Computed values

Hf2Fe (I4/mcm)
functional: r²SCAN
largest magnetic moment from the spin density integrated over an atomic sphere: 1.09 μB

barium gadolinium oxide (BaGd2O4) (Fd-3m, No. 227)
functional: r²SCAN
largest magnetic moment from the spin density integrated over an atomic sphere: 6.86 μB
splitting between spin-up and spin-down bands averaged over the top 1 eV of filled states: 0.039 eV
avg. spin splitting (CBM to CBM + 1 eV): 0.024 eV
stabilization energy of the best altermagnetic state over the best competing magnetic state: 0.0 meV per magnetic atom